r2SCAN gives hexagonal TiGa3Si2 in P6/mmm, hexagonal a ΔHf of 0.0 eV atom⁻¹.

r²SCAN+rVV10 gives monoclinic Ba3Zn2As4 in C2/m, monoclinic a Vzz(Zn) of 1.75 ×10²¹ V/m², a ηQ(Zn) of 0.70, a Zn NQCC (absolute value) of 5.16 MHz and a max. NQR freq. (Zn) of 1.43 MHz.